DFT results

Eu3AsBr3 in Pm-3m, cubic; r2SCAN+U, with Eu²⁺ and U = 5 eV; E<sub>g</sub> (r2SCAN+U, 4f electrons included): 0.59 eV